Computed values

tetragonal NbTe₄(100)/tetragonal InGaP₂(100) [zincblende (110)] interface by r2SCAN+rVV10 -> minimum distance across the interface d_min 2.50 Å, interface dipole 0.21 eV